| compound | symmetry | method | result |
|---|---|---|---|
| nickel indium gallium nitride (Ni$_{6}$InGaN) | I-4m2 | SCAN+rVV10 | density of states within about 0.4 eV of the Fermi level 0.594 states/eV per atom |
| Ni8AgAu | P2/m | GGA-PBEsol | density of states within about 0.4 eV of the Fermi level 1.393 states/eV per atom; spin polarisation near the Fermi level -64.19 %; shear modulus (Hill average) 76.16 GPa; Young's modulus (Hill average) 202.7 GPa; highest zone-centre vibration of the computed cell 305.3 cm⁻¹; largest spin moment on one atom 0.693 μB |